DFT results

formula & space group & system & method & remark & result \\
\hline
Al2O3 & C2/c & ion: Cu, by: interstitial, directions: 1 & PBEsol (on a learned potential's structures, which DFT didn't relax again where its forces were small, with any size correction from that potential's own relaxations) & here with no correction for the supercell's size & diffusion barrier of interstitial copper along the most favourable path 3.13 eV \\
BaMgO$_8$Si$_2$Sr$_2$ & #164 & - & r2SCAN meta-GGA & - & vibrational contribution to the free energy at 50 K 72 meV per atom; vibrational contribution to the free energy at 100 K 70 meV per atom; vibrational contribution to the free energy at 200 K 60 meV per atom; vibrational contribution to the free energy at 298 K 42 meV per atom; vibrational contribution to the free energy at 600 K -47 meV per atom; vibrational contribution to the free energy at 1000 K -220 meV per atom \\
ordered Sn$_{0.625}$Ge$_{0.375}$O & #99 & -0.75% biaxial strain in the (001) plane & r2SCAN+rVV10 & - & volume per atom 15.7 Å³ per atom \\
CuGa$_5$La & #123 & - & r2SCAN meta-GGA & - & occupation n_5d per La atom 2.6; DOS-weighted average of E − E$_F$ over occupied La 5d states -2.91 eV; occupation n_4f per La atom 0.2; DOS-weighted average of E − E$_F$ over occupied La 4f states -1.41 eV; occupation n_3d per Cu atom 9.6; DOS-weighted average of E − E$_F$ over occupied Cu 3d states -3.93 eV \\
AmBi$_2$Cd & #139 & - & r2SCAN+rVV10 & One compound that might be among its lowest competing phases, Am21Cd4Bi18 (structure by analogy, space group C2/m, with 86 atoms in its primitive cell), went uncalculated, so the energy above the hull may be too low & energy above the hull (EAH) 0.0 meV per atom \\
HfMo2O8 & C222 & - & HSE06 hybrid DFT & - & volume per atom 12.8 Å³ per atom \\
Cu$_2$Pd$_5$Te & #139 & - & r2SCAN meta-GGA & - & bare conduction-electron plasma energy E$_p$ 2.77 eV; minimum unscreened plasma energy over polarizations 2.70 eV; −ε′/ε″ (633 nm) 0.43; percentage of solar radiation absorbed by an opaque slab 36 %; light transmittance τ$_v$ of a 10 nm layer 25 %; width of the energy range where the principal components of Re ε differ in sign 0.00 eV \\
BiHf$_4$P$_2$Sb & #187 & - & r2SCAN meta-GGA & - & volume per atom 20.9 Å³ per atom \\